Computed values

| compound | symmetry | theory | result |
|---|---|---|---|
| BeZnCdTe3 | Cc | DFT (r2SCAN) | unit cell volume (Z = 4) 679.8 Å³ |
| Pb2Au4SeS3 | C2 | r2SCAN+rVV10 | unit cell volume 973.6 Å³; number of formula units Z 4 |